| formula | symmetry | theory | remark | magnetic moment per formula unit [μB] |
|---|---|---|---|---|
| CuInSn2O6 | Pmm2 | DFT-PBEsol | - | 0.22 |
| PN₃S₂Cl₂F₂ | P1, triclinic | r²SCAN+D4 | - | 0.00 |
| Pb₇TcS₂₄ | Cm, monoclinic | r²SCAN+rVV10 | the magnetic order is undecided | 3.00 |
| La₄Cu₃O₄S₄ | I4̄2m, tetragonal | DFT (r2SCAN) | - | 0.00 |
| EuZn₂P₂ | P3̄m1, trigonal | optB86b-vdW | - | 6.99 |
| NaCa₃MgAlIr₂O₁₂ | I4₁/a, tetragonal | DFT (r2SCAN) | - | 0.00 |
| Cr2Te2O7 | Imma | PBE+U | another spin order may be lower | 8.00 |
| Al2Si2O7 | Fdd2 | DFT (r2SCAN) | - | 0.00 |
| InSbTe3 | P3m1 | r²SCAN+rVV10 | - | 0.00 |
| ErCuAl | P-62m | DFT (r2SCAN) | another spin order may be lower | 3.00 |
| EuAgAl₃ | I4mm, tetragonal | HSEsol | another spin order may be lower | 7.09 |
| Cu₂Pd₃Te₄ | Fd3̄m, cubic | r²SCAN+rVV10 | - | 0.00 |
| K₂S₂O₇ (potassium pyrosulfate) | P1, triclinic | DFT-PBE | - | 0.00 |
| LiPbGdSe3 | C2/m | r²SCAN+rVV10 | - | 0.00 |
| TiTaRuCo | P4mm, tetragonal | DFT (LDA) | - | 0.00 |
| Li₃PdF₅ | Cmcm, orthorhombic | DFT (r2SCAN) | - | 0.00 |
| LaYCo₄Au₄As₄ | Pm, monoclinic | DFT-PBE | another spin order may be lower | 1.40 |
| Na₂MnSiO₅ | P4/nmm, tetragonal | DFT (r2SCAN) | - | 0.00 |
| Sr4Rh3C5 | C2/m | DFT (r2SCAN) | - | 0.00 |
| LaF₃ (lanthanum fluoride) | P6₃/mmc, hexagonal | optB86b-vdW | - | 0.00 |
| SrYFe₂O₅ | I4/mmm, tetragonal | DFT (r2SCAN) | - | 0.00 |
| Na4IrO4 | I4/m | DFT (LDA) | other calculations of this phase find no net moment | 2.98 |
| CrMoF₇ | P2₁, monoclinic | r²SCAN+U | - | 0.00 |
| scheelite-type europium(II) tungstate | - | DFT (r2SCAN) | - | 7.00 |